We ran r2SCAN with the coupling to phonons on YThAs₂ [I4₁/amd] and found that its γ (r2SCAN) is 4.37 mJ/(mol K²).

When La₂ReO₅ [I4/m] is calculated with r2SCAN, the phonon cut-off frequency ν_max is 768 cm-1, the centroid of the phonon DOS is 305 cm-1, the Debye temperature θD from the average phonon frequency is 585 K, the largest gap in the vibrational density of states (VDOS) is 59 cm-1, the zero-point vibrational energy is 56.8 meV per atom and the constant-volume specific heat capacity at 298 K is 0.298 J/g·K.

When the (101) surface of DyMn12 [I-4m2] (ending in Mn over DyMn2) is calculated with r2SCAN, the work function Φ is 3.8 eV.

We ran r2SCAN+U on SrIn₂CrF₈ [P1̄] and found that its mean Bader atomic volume of strontium is 16.3 Å³, its mean Bader atomic volume of indium is 17.8 Å³, its mean Bader atomic volume of chromium is 12.5 Å³ and its mean Bader atomic volume of fluorine is 14.5 Å³.

When Tl₂HgReCl₈ [P1̄] is calculated with r2SCAN+rVV10, the hull distance is 41 meV per atom, the cohesive energy is 3.04 eV atom⁻¹, the crystallographic density Dx is 5.26 g/cm3 and the SOC-corrected formation energy is -1.003 eV atom⁻¹.

When Sn3Ge4C [P3m1] (+2% uniaxial strain along [0001]) is calculated with r2SCAN, the E_strain is 4.414 meV per atom and the uniaxial normal stress (compression negative) is 2.915 GPa.

When Hf₄Ni₂Al₅ [P2/m] is calculated with r2SCAN, the DOS at EF is 0.40 per eV per atom.

When DyAgSe₂ [I4₁md] is calculated with r2SCAN, the crystallographic density Dx is 7.23 g/cm3. In the lab, DyAgSe2 (I41md) shows a density of 7.29 g/cm³ (tetragonal, AgYbS2 type, X-ray).